First-principles data

formula  space group  functional  cell volume V (7 atoms) [Å³]
ScNiAl5  P4/mmm  PET-OMat-S (machine-learned potential)  114.3